Calculated properties

compound, space group, system, method, result
tetragonal Pt₄PdMn₅, P4/m, (1 1 1) slab, r²SCAN, work function 4.4 eV
trigonal Hg₃Mg₃S₂Te₄, P3m1, -, r²SCAN, density 5.571 g/cm³; mean distance to the nearest neighbour 2.661 Å; lattice constant a 4.447 Å; lattice constant c 21.74 Å; mean distance from the Mg site to its 4 nearest neighbours 2.703 Å